Simulation summary

With MACE-MPA-0 (machine-learned potential), we obtain for HgMn3STe3 (C2) a unit cell volume (16 atoms) of 501.0 Å³.
With DFT-PBEsol, we obtain for Sr4Te3S (Pm-3m) a conventional cell volume of 272.3 Å³ and a number of atoms in the cell of 8.
Calculations on SiGe8C (Cm) with PET-MAD-S 1.6 (machine-learned potential) yield a conventional cell volume of 407.1 Å³, a number of formula units Z of 2 and a volume per atom of 20.36 Å³.
With SevenNet-l3i5 (machine-learned potential), we obtain for Fe3CoIn4 (P4/mmm) a cell volume of 126.9 Å³ and a number of formula units Z of 1.